DFT results

HSE06+SOC predicts that conduction electrons in MgCdSn2P4 in I-4 has a Seebeck coefficient at 300 K (doping 1e+18 per cm³) of -237 μV/K, a Seebeck coefficient at 300 K (doping 1e+19 per cm³) of -85 μV/K and a Seebeck coefficient at 300 K (doping 1e+20 per cm³) of -29 μV/K.
HSE06+SOC gives holes in CaPdTeO6 in P-31c (remark: The holes are so heavy that they may hop rather than move in bands, which the calculation assumes) a Seebeck coefficient at 300 K (doping 1e+18 per cm³) of 751 μV/K, a Seebeck coefficient at 300 K (doping 1e+19 per cm³) of 553 μV/K, a Seebeck coefficient at 300 K (doping 1e+20 per cm³) of 356 μV/K and a Seebeck coefficient at 300 K (doping 1e+21 per cm³) of 169 μV/K.
r2SCAN+SOC gives conduction electrons in RbY(SeO3)Cl2 in P-1 (remark: The electrons are so heavy that they may hop rather than move in bands, which the calculation assumes) a Seebeck coefficient at 300 K (doping 1e+18 per cm³) of -749 μV/K, a Seebeck coefficient at 300 K (doping 1e+19 per cm³) of -550 μV/K, a Seebeck coefficient at 300 K (doping 1e+20 per cm³) of -352 μV/K and a Seebeck coefficient at 300 K (doping 1e+21 per cm³) of -158 μV/K.
HSE06+SOC predicts that conduction electrons in Hf2Se3S in P-3m1 has a Seebeck coefficient at 300 K (doping 1e+18 per cm³) of -510 μV/K, a Seebeck coefficient at 300 K (doping 1e+19 per cm³) of -316 μV/K, a Seebeck coefficient at 300 K (doping 1e+20 per cm³) of -149 μV/K and a Seebeck coefficient at 300 K (doping 1e+21 per cm³) of -61 μV/K.
r2SCAN+SOC gives free holes in Ge4SeS3 in P-1 (remark: The undoped crystal's own electrons and holes change the coefficient by 10 μV/K or more up to 10¹⁸ per cm³ at 900 K, and the second set's often at heavier doping and lower temperature too. Those values hang on the gap, and on giving electrons and holes the same relaxation time. r2SCAN usually makes a gap too narrow. HSE06 gives these bands a gap of 1.60 eV) a Seebeck coefficient at 300 K (doping 1e+18 per cm³) of 520 μV/K, a Seebeck coefficient at 300 K (doping 1e+19 per cm³) of 323 μV/K, a Seebeck coefficient at 300 K (doping 1e+20 per cm³) of 146 μV/K and a Seebeck coefficient at 300 K (doping 1e+21 per cm³) of 63 μV/K.
HSE06+SOC gives electrons in Ba3WO6 in P-1 a Seebeck coefficient at 300 K (doping 1e+18 per cm³) of -552 μV/K, a Seebeck coefficient at 300 K (doping 1e+19 per cm³) of -356 μV/K, a Seebeck coefficient at 300 K (doping 1e+20 per cm³) of -175 μV/K and a Seebeck coefficient at 300 K (doping 1e+21 per cm³) of -55 μV/K.
r2SCAN+SOC predicts that holes in SrBr2·H2O in Pnma has a Seebeck coefficient at 300 K (doping 1e+18 per cm³) of 550 μV/K, a Seebeck coefficient at 300 K (doping 1e+19 per cm³) of 353 μV/K, a Seebeck coefficient at 300 K (doping 1e+20 per cm³) of 172 μV/K and a Seebeck coefficient at 300 K (doping 1e+21 per cm³) of 57 μV/K.
r2SCAN+SOC predicts that conduction electrons in Ag2ZnIn2S5 in Cm (remark: The undoped crystal's own electrons and holes change the coefficient by 10 μV/K or more up to 10¹⁸ per cm³ at 900 K, and the second set's often at heavier doping and lower temperature too. Those values hang on the gap, and on giving electrons and holes the same relaxation time. r2SCAN usually makes a gap too narrow. HSE06 gives these bands a gap of 1.25 eV) has a Seebeck coefficient at 300 K (doping 1e+18 per cm³) of -252 μV/K, a Seebeck coefficient at 300 K (doping 1e+19 per cm³) of -95 μV/K and a Seebeck coefficient at 300 K (doping 1e+20 per cm³) of -27 μV/K.
r2SCAN+SOC predicts that free holes in LiBaP in P6_3/mmc has a Seebeck coefficient at 300 K (doping 1e+18 per cm³) of 460 μV/K, a Seebeck coefficient at 300 K (doping 1e+19 per cm³) of 272 μV/K, a Seebeck coefficient at 300 K (doping 1e+20 per cm³) of 126 μV/K and a Seebeck coefficient at 300 K (doping 1e+21 per cm³) of 48 μV/K.
HSE06+SOC gives conduction electrons in Cd2GeAs4 in Pnma a Seebeck coefficient at 300 K (doping 1e+18 per cm³) of -327 μV/K, a Seebeck coefficient at 300 K (doping 1e+19 per cm³) of -154 μV/K, a Seebeck coefficient at 300 K (doping 1e+20 per cm³) of -87 μV/K and a Seebeck coefficient at 300 K (doping 1e+21 per cm³) of -16 μV/K.
r2SCAN+SOC gives free holes in BiCuZrS4 in Imma (remark: The undoped crystal's own electrons and holes change the coefficient by 10 μV/K or more up to 10¹⁹ per cm³ at 600 K and up to 10²⁰ at 900 K, and the second set's often at heavier doping and lower temperature too. Those values, of which some even have their sign reversed, hang on the gap, and on giving electrons and holes the same relaxation time. r2SCAN usually makes a gap too narrow. HSE06 gives these bands a gap of 0.87 eV) a Seebeck coefficient at 300 K (doping 1e+18 per cm³) of 472 μV/K, a Seebeck coefficient at 300 K (doping 1e+19 per cm³) of 284 μV/K, a Seebeck coefficient at 300 K (doping 1e+20 per cm³) of 133 μV/K and a Seebeck coefficient at 300 K (doping 1e+21 per cm³) of 40 μV/K.
HSE06+SOC gives free holes in Ag2HgGeTeS3 in Cm a Seebeck coefficient at 300 K (doping 1e+18 per cm³) of 582 μV/K, a Seebeck coefficient at 300 K (doping 1e+19 per cm³) of 385 μV/K, a Seebeck coefficient at 300 K (doping 1e+20 per cm³) of 199 μV/K and a Seebeck coefficient at 300 K (doping 1e+21 per cm³) of 51 μV/K.
HSE06+SOC predicts that holes in chalcopyrite CuGaSe2 in I-42d has a Seebeck coefficient at 300 K (doping 1e+18 per cm³) of 453 μV/K, a Seebeck coefficient at 300 K (doping 1e+19 per cm³) of 270 μV/K, a Seebeck coefficient at 300 K (doping 1e+20 per cm³) of 133 μV/K and a Seebeck coefficient at 300 K (doping 1e+21 per cm³) of 54 μV/K.
HSE06+SOC predicts that conduction electrons in PbGe4O9 in C2 has a Seebeck coefficient at 300 K (doping 1e+18 per cm³) of -639 μV/K, a Seebeck coefficient at 300 K (doping 1e+19 per cm³) of -442 μV/K, a Seebeck coefficient at 300 K (doping 1e+20 per cm³) of -250 μV/K and a Seebeck coefficient at 300 K (doping 1e+21 per cm³) of -92 μV/K.
HSE06+SOC gives free holes in Cu2HgO4 in I4_1/a a Seebeck coefficient at 300 K (doping 1e+18 per cm³) of 699 μV/K, a Seebeck coefficient at 300 K (doping 1e+19 per cm³) of 501 μV/K, a Seebeck coefficient at 300 K (doping 1e+20 per cm³) of 307 μV/K and a Seebeck coefficient at 300 K (doping 1e+21 per cm³) of 145 μV/K.
r2SCAN+SOC predicts that free holes in Pb2AuI7 in P-1 (remark: The undoped crystal's own electrons and holes change the coefficient by 10 μV/K or more up to 10¹⁸ per cm³ at 600 K and up to 10¹⁹ at 900 K, and the second set's often at heavier doping and lower temperature too. Those values, of which some even have their sign reversed, hang on the gap, and on giving electrons and holes the same relaxation time. r2SCAN usually makes a gap too narrow. HSE06 gives these bands a gap of 1.29 eV) has a Seebeck coefficient at 300 K (doping 1e+18 per cm³) of 625 μV/K, a Seebeck coefficient at 300 K (doping 1e+19 per cm³) of 428 μV/K, a Seebeck coefficient at 300 K (doping 1e+20 per cm³) of 239 μV/K and a Seebeck coefficient at 300 K (doping 1e+21 per cm³) of 96 μV/K.